Formula	Space group	Theory	Result
PmPuO4	R-3m, No. 166	r²SCAN+U	Pu-site m_spin magnitude (incl. SOC, excl. 4f moments) 2.73 μB; total spin moment without the 4f contribution (with SOC) 2.90 μB per formula unit
SmUO4	R-3m, No. 166	r²SCAN+U	U-site m_spin magnitude (incl. SOC, excl. 4f moments) 0.83 μB
ErMn6Sn6	P6/mmm	r2SCAN	Mn-site m_spin magnitude (incl. SOC, excl. 4f moments) 3.58 μB; total spin moment without the 4f contribution (with SOC) 0.07 μB per formula unit